First-principles data

Compound, Space group, Case, Theory, Largest ratio of power factor to scattering time at 300 K [×10¹⁰ W/(m K² s)], Largest ratio of power factor to scattering time at 600 K [×10¹⁰ W/(m K² s)], Largest ratio of power factor to scattering time at 900 K [×10¹⁰ W/(m K² s)]
Ag₂HgSiS₄, I4̄2m, positive charge carriers (holes), HSE06+SOC, 9.7, 26, 41
BaCdP₂O₇, P1̄, electron transport, r²SCAN+SOC, 3.3, 9.2, 16